Simulation summary

Crystal, Space group, Functional, Volume of the conventional unit cell (hexagonal axes) [Å³], Number of formula units Z, Volume per atom [Å³]
InGaAl5Sb7, "R3m, no. 160", PBEsol, 1252, 3, 29.82